| Crystal | Symmetry | System | Functional | Remark | Result |
|---|---|---|---|---|---|
| AgCu2Al2 | No. 156 | - | TASK | - | density of electronic states g(E) within roughly 0.2 eV on either side of the Fermi level 0.216 states/eV per atom |
| Ba2OsO6 | No. 225 | - | DFT (r2SCAN) | - | computed min. direct gap (incl. SOC) 1.39 eV |
| ZnInGaO4 | No. 160 | In-on-Zn antisite defect (In_Zn), at the allowed chemical potentials that minimize its formation energy | r2SCAN with HSE06 band edges | further charges may be stable | defect formation energy at the valence band maximum (q = +1) -2.68 eV |
| LaCu5Si3 | No. 63 | - | DFT (r2SCAN) | - | real relative permittivity (n² − k²) at 633 nm -0.57; ε″(633 nm) 19 |